DFT results

Co2PdPt3 (P4/mmm, No. 123) by DFT (r2SCAN) → energy above the ground-state hull 1 meV/atom, cohesive energy Ec 5.23 eV/atom, N(EF) 0.77 per eV per atom, Sommerfeld parameter γ from the bare DOS at EF 10.98 mJ/(mol K²), calculated density 16.1 g cm⁻³, energy of formation including the spin-orbit interaction -0.123 eV/atom
AlCoIr2 (11-20) (P3m1, No. 156), 5.4 Å thin film by PBEsol+DMFT → Sommerfeld coefficient γ 31.808 mJ/(mol K²)
Ca4Pd2Ag5 (P2/m) by DFT (r2SCAN) → energy above the ground-state hull 51 meV/atom, cohesive energy Ec 3.19 eV/atom, N(EF) 0.33 per eV per atom, Sommerfeld parameter γ from the bare DOS at EF 8.5 mJ/(mol K²), calculated density 6.03 g cm⁻³
arsenic (As) (Cmce, No. 64) by r2SCAN+rVV10 → molar heat capacity at constant volume at 50 K 8.2 J/(mol K), molar heat capacity at constant volume at 100 K 15.9 J/(mol K), molar heat capacity at constant volume at 200 K 21.9 J/(mol K), molar heat capacity at constant volume at 298 K 23.5 J/(mol K), molar heat capacity at constant volume at 600 K 24.6 J/(mol K), molar heat capacity at constant volume at 1000 K 24.8 J/(mol K) [experiment: As (α, R-3m): heat capacity 24.6 J/(mol K) (298 K)]
Cr3GaMg2S8 (R-3m, No. 166) by DFT (r2SCAN) → phonon entropy Sph(50 K) 18 J/(mol K), phonon entropy Sph(100 K) 78 J/(mol K), phonon entropy Sph(200 K) 223 J/(mol K), phonon entropy Sph(298 K) 337 J/(mol K), phonon entropy Sph(600 K) 566 J/(mol K), phonon entropy Sph(1000 K) 741 J/(mol K)
Ga2O4Sn (Ama2, No. 40) by DFT (r2SCAN) → molar heat capacity at constant volume at 50 K 30.8 J/(mol K), molar heat capacity at constant volume at 100 K 66.5 J/(mol K), molar heat capacity at constant volume at 200 K 109.9 J/(mol K), molar heat capacity at constant volume at 298 K 134.4 J/(mol K), molar heat capacity at constant volume at 600 K 161.7 J/(mol K), molar heat capacity at constant volume at 1000 K 169.4 J/(mol K)
AsCaRu (P4/nmm, No. 129), in the BaRuAs lattice by PBEsol+DMFT → Sommerfeld coefficient γ 6.399 mJ/(mol K²)
CFe2MgNi (P4/mmm, No. 123) by DFT (r2SCAN) → energy above the ground-state hull 122 meV/atom, cohesive energy Ec 4.61 eV/atom, N(EF) 0.39 per eV per atom, Sommerfeld parameter γ from the bare DOS at EF 4.60 mJ/(mol K²), calculated density 5.98 g cm⁻³
LiNi3O4 (Pm-3m, No. 221) by r2SCAN+U, harmonic → first phononic bandgap edge ratio f_upper/f_lower from r2SCAN+U (1 when there is no gap) 1, zero-point energy (r2SCAN+U) 61.8 meV/atom, r2SCAN+U vibrational entropy S_vib at 298 K 140.0 J/(mol K), r2SCAN+U lattice heat capacity per unit volume at 298 K in the harmonic approximation 3.85 MJ/(m³·K)
Ag7Zn (Fm-3m, No. 225) by DFT (r2SCAN) → energy above the ground-state hull 12 meV/atom, cohesive energy Ec 2.70 eV/atom, N(EF) 0.29 per eV per atom, Sommerfeld parameter γ from the bare DOS at EF 5.52 mJ/(mol K²), calculated density 10.08 g cm⁻³
In2Ni (Fm-3m, No. 225) by DFT (PBEsol) → mean coefficient of linear thermal expansion at room temperature 14.13 ×10⁻⁶ K⁻¹, heat-capacity-weighted average of the mode Grüneisen parameters at room temperature 1.883, Cp(300 K) 74.85 J/(mol K), entropy at 298.15 K 117.21 J/(mol K)
ordered Ba0.5Ca0.5Au2 (P6/mmm, No. 191) by DFT (r2SCAN) → energy above the ground-state hull 0.0 meV/atom, cohesive energy Ec 3.76 eV/atom, N(EF) 0.28 per eV per atom, Sommerfeld parameter γ from the bare DOS at EF 1.98 mJ/(mol K²), calculated density 10.51 g cm⁻³, energy of formation including the spin-orbit interaction -0.784 eV/atom